First-principles data

Ti2PdPt in C2/m, No. 12 by EAM (force field) -> volume of the unit cell (16 atoms) 262.3 Å³, volume per atom 16.39 Å³
WVSi2 in Pmm2, No. 25 by GGA-PBE -> volume of the unit cell 56.64 Å³, number of formula units Z 1
C6H12N2PdS4 in P-1, No. 2 by r²SCAN+D3(BJ) -> volume of the unit cell (25 atoms) 272.8 Å³
Zr2IrPtCu2Al2 in P-4m2 by PET-MAD-S 1.6 (machine-learned potential) -> volume of the unit cell (8 atoms) 125.8 Å³, volume per atom 15.72 Å³
UFe2P2 in I4/mmm, No. 139 by r²SCAN -> volume of the unit cell (Z = 2) 142.5 Å³, volume per atom 14.25 Å³
sulvanite-type Cu3TaTe4 by GGA-PBEsol -> volume of the unit cell (8 atoms) 201.5 Å³
HfZr2Pt4Bi4 in Ama2, No. 40 by r²SCAN -> volume of the unit cell 1081 Å³, number of formula units Z 4
wurtzite GaSb in P63mc by r²SCAN -> volume of the unit cell (Z = 2) 115.3 Å³